{"formula": "Ce2Pt2Cd", "sg": "P4/mbm", "case": "(201) surface, ending in half a plane of Cd over Ce", "xc": "r2SCAN meta-GGA", "Ce magnetic moment (topmost sites, within atomic spheres) [μ_B]": 1.06}
{"formula": "(100)-oriented PuTcB4 surface", "sg": "Pbam", "case": "terminated by B (out of PuTcB2) over B, PuTcB (out of PuTcB2) and B", "xc": "r2SCAN meta-GGA", "Pu magnetic moment (topmost sites, within atomic spheres) [μ_B]": 4.47}
{"formula": "(010)-oriented CoGaAl2 surface", "sg": "Cmcm", "case": "terminated by Ga over 2 Al", "xc": "r2SCAN meta-GGA", "Co magnetic moment (topmost sites, within atomic spheres) [μ_B]": 0.73}
{"formula": "UNi4Sn", "sg": "F-43m", "case": "(110) surface, ending in half a plane of Ni over UNi2Sn", "xc": "r2SCAN meta-GGA", "U magnetic moment (topmost sites, within atomic spheres) [μ_B]": 1.97}
{"formula": "(010)-oriented BaF3 surface", "sg": "Pmmn", "case": "terminated by F over BaF", "xc": "r2SCAN meta-GGA", "F magnetic moment (topmost sites, within atomic spheres) [μ_B]": 0.50}
{"formula": "(0001)-oriented hexagonal perovskite Ba3NiIr2O9 surface", "case": "terminated by a half-occupied layer of Ni over BaO3", "xc": "r2SCAN meta-GGA", "Ni magnetic moment (topmost sites, within atomic spheres) [μ_B]": 1.41, "Ir magnetic moment (topmost sites, within atomic spheres) [μ_B]": 0.76}
{"formula": "(001)-oriented Cu2(PO4)F surface", "sg": "C2/c", "case": "terminated by a half-occupied layer of Cu over OF, 2 O, Cu, O, P, P, O, Cu, 2 O, OF, 2 Cu and OF", "xc": "r2SCAN meta-GGA", "Cu magnetic moment (topmost sites, within atomic spheres) [μ_B]": 0.64}
{"formula": "(100)-oriented TiW surface", "sg": "P21/m", "case": "terminated by Ti over W, Ti and W", "xc": "r2SCAN meta-GGA", "Ti magnetic moment (topmost sites, within atomic spheres) [μ_B]": 0.45}
{"formula": "(100)-oriented YVO3 surface", "sg": "Pnma", "case": "terminated by 2 O over Y", "xc": "r²SCAN+U", "V magnetic moment (topmost sites, within atomic spheres) [μ_B]": 1.43}
{"formula": "CrMnAs", "sg": "P4/nmm", "case": "(100) surface, ending in CrMnAs over CrMnAs", "xc": "r2SCAN meta-GGA", "Cr magnetic moment (topmost sites, within atomic spheres) [μ_B]": 3.49, "Mn magnetic moment (topmost sites, within atomic spheres) [μ_B]": 4.01}
{"formula": "(001)-oriented LaFe2Si2 surface", "sg": "I4/mmm", "case": "terminated by a half-occupied layer of La over Si", "xc": "r2SCAN meta-GGA", "Fe magnetic moment (topmost sites, within atomic spheres) [μ_B]": 2.38}
{"formula": "TaFeGe", "sg": "Pnma", "case": "(001) surface, ending in Fe over Ge", "xc": "r2SCAN meta-GGA", "Fe magnetic moment (topmost sites, within atomic spheres) [μ_B]": 2.90}
{"formula": "HoMnSi", "sg": "Pnma", "case": "(101) surface, ending in HoSi over Ho", "xc": "r2SCAN meta-GGA", "remark": "4f moments left out", "Mn magnetic moment (topmost sites, within atomic spheres) [μ_B]": 3.62}
{"formula": "(201)-oriented Ca2VO4 surface", "sg": "Pbam", "case": "terminated by Ca over O", "xc": "r²SCAN+U", "V magnetic moment (topmost sites, within atomic spheres) [μ_B]": 0.75}
{"formula": "(0001)-oriented GaVO2 surface", "sg": "R-3m", "case": "terminated by a half-occupied layer of Ga over O", "xc": "r2SCAN meta-GGA", "V magnetic moment (topmost sites, within atomic spheres) [μ_B]": 1.33}
{"formula": "(110)-oriented EuPt4In surface", "sg": "F-43m", "case": "terminated by a half-occupied layer of Pt over EuPt2In", "xc": "r2SCAN meta-GGA", "Eu magnetic moment (topmost sites, within atomic spheres) [μ_B]": 6.72}
{"formula": "(010)-oriented CsAgUTe3 surface", "sg": "Cmcm", "case": "terminated by a half-occupied layer of Cs over 2 Te", "xc": "r²SCAN+rVV10", "U magnetic moment (topmost sites, within atomic spheres) [μ_B]": 2.19}
{"formula": "(111)-oriented CaCoTe2O8 surface", "sg": "Cmmm", "case": "terminated by a half-occupied layer of CoO2 over O", "xc": "r²SCAN+U", "Co magnetic moment (topmost sites, within atomic spheres) [μ_B]": 1.25}
{"formula": "(0001)-oriented BaRu2O6 surface", "sg": "P-31m", "case": "terminated by a half-occupied layer of Ba over 3 O", "xc": "r2SCAN meta-GGA", "Ru magnetic moment (topmost sites, within atomic spheres) [μ_B]": 1.33}
{"formula": "CdI2-type VI2", "sg": "P-3m1", "case": "(10-13) surface, ending in I over I, V and I", "xc": "r²SCAN+U+rVV10", "V magnetic moment (topmost sites, within atomic spheres) [μ_B]": 2.67}
{"formula": "(20-1)-oriented Sr2Co(BO3)2 surface", "sg": "C2/m", "case": "terminated by O over B", "xc": "r²SCAN+U", "Co magnetic moment (topmost sites, within atomic spheres) [μ_B]": 2.55}
{"formula": "(10-1)-oriented Ca5AgO6 surface", "sg": "C2/m", "case": "terminated by O over Ca5AgO4", "xc": "r2SCAN meta-GGA", "Ag magnetic moment (topmost sites, within atomic spheres) [μ_B]": 0.36}
{"formula": "(0001)-oriented GaMoF6 surface", "sg": "R-3", "case": "terminated by a half-occupied layer of Ga over 3 F", "xc": "r²SCAN+U", "Mo magnetic moment (topmost sites, within atomic spheres) [μ_B]": 0.99}
{"formula": "BiCoO(AsO4)", "sg": "P-1", "case": "(010) surface, ending in half a plane of O over Co", "xc": "r²SCAN+U", "Co magnetic moment (topmost sites, within atomic spheres) [μ_B]": 2.45}
{"formula": "Ca2ScRuO6", "sg": "P21/c", "case": "(010) surface, ending in O over O and Ca", "xc": "r2SCAN meta-GGA", "Ru magnetic moment (topmost sites, within atomic spheres) [μ_B]": 1.35}
{"formula": "(010)-oriented NbMoO4 surface", "sg": "Cmmm", "case": "terminated by O over NbMoO2", "xc": "r²SCAN+U", "Mo magnetic moment (topmost sites, within atomic spheres) [μ_B]": 1.61}